We ran r2SCAN meta-GGA on Ca2BiInO6 (P21/c) and found that its high-frequency relative permittivity is 4.65, its ionic dielectric constant is 18.1, its refractive index is 2.16, its birefringence magnitude is 0.023, its sub-gap reflectivity R is 0.134 and its electronic polarizability αe is 17.3 Å³ per formula unit.

When GaAsO4 (C222_1) is calculated with r2SCAN meta-GGA, the high-frequency relative permittivity is 2.75, the ionic dielectric constant is 2.55, the refractive index is 1.66, the birefringence magnitude is 0.006, the sub-gap reflectivity R is 0.061 and the electronic polarizability αe is 7.82 Å³ per formula unit.

When SrCaB5O9Cl·H2O (P1) is calculated with HSE06 hybrid DFT, the high-frequency relative permittivity is 2.70, the refractive index is 1.64, the birefringence magnitude is 0.031, the sub-gap reflectivity R is 0.059 and the electronic polarizability αe is 18.0 Å³ per formula unit.

We ran HSE06 hybrid DFT on PtGeF6 (C2/m) and found that its high-frequency relative permittivity is 2.49, its refractive index is 1.58, its birefringence magnitude is 0.127, its sub-gap reflectivity R is 0.050 and its electronic polarizability αe is 8.09 Å³ per formula unit.